Calculated properties

Q: What does r2SCAN-L give for Yb2Ag3RuSi4 (C222)?
A: The unit cell volume is 364.7 Å³, the number of atoms in the cell is 20 and the volume per atom is 18.24 Å³.

Q: What does SevenNet-0 (machine-learned potential) give for BaNOY (Pca21)?
A: The unit-cell volume is 350.6 Å³ and the number of atoms in the cell is 16.

Q: What does MACE-MPA-0 (machine-learned potential) give for Hg2LiO2Se2Tl (C2)?
A: The volume of the conventional unit cell (16 atoms) is 347.9 Å³.

Task: estimate the r2SCAN-L result for CHf2N3V2 (P4/mmm) (remark: doubtful).
Answer: cell volume (Z = 1) 85.11 Å³ and volume per atom 10.64 Å³

Q: What does DFT-PBEsol give for GaPd5Zr (P4/mmm)?
A: The volume of the unit cell (7 atoms) is 110.4 Å³ and the volume per atom is 15.78 Å³.

Q: What does DFT-PBEsol give for AlAuSe2 (P3m1)?
A: The cell volume is 98.76 Å³ and the number of atoms in the cell is 4.

Q: What does DFT-PBEsol give for Fe3Ir (P4/mmm)?
A: The conventional cell volume is 49.04 Å³ and the number of formula units Z is 1.

Q: What does DFT-HSE06 give for AgAuCl5Cs2F (Fmm2)?
A: The cell volume (Z = 4) is 1220 Å³.

Q: What does r2SCAN+rVV10 give for Ba2S3 (I41md)?
A: The volume of the conventional unit cell (20 atoms) is 569.4 Å³.

Task: estimate the DFT-PBEsol result for Cs2SnI6 (Fm-3m).
Answer: unit cell volume 1543 Å³ and number of atoms in the cell 36

Task: estimate the DFT-r2SCAN result for MoNpO6Rb (C2/m).
Answer: volume of the conventional unit cell 610.6 Å³, number of formula units Z 4 and volume per atom 16.96 Å³

Q: What does DFT-r2SCAN give for LiSnYb (P-6m2)?
A: The unit-cell volume is 214.1 Å³ and the number of atoms in the cell is 9.

Task: estimate the DFT (LDA) result for Cu2HgBr4 (I-42m).
Answer: conventional cell volume 349.0 Å³, number of atoms in the cell 14 and volume per atom 24.93 Å³

Task: estimate the DFT-PBEsol result for ZrTiMoPd (F-43m).
Answer: unit cell volume (16 atoms) 263.2 Å³ and volume per atom 16.45 Å³

Task: estimate the DFT-HSE06 result for F6LiLuTl2 (R-3m).
Answer: unit cell volume (hexagonal axes, Z = 6) 1053 Å³ and volume per atom 17.55 Å³

Task: estimate the DFT-HSE06 result for AgBa4Li3P4 (Imm2).
Answer: unit cell volume 614.0 Å³, number of formula units Z 2 and volume per atom 25.58 Å³